Simulation summary

Formula & Space group & Theory & Isotropic aggregate V$_{S}$ [km/s] & Debye characteristic temperature from elastic data [K] \\
\hline
TaW$_{3}$ & Immm & HSE & 2.658 & 349.3 \\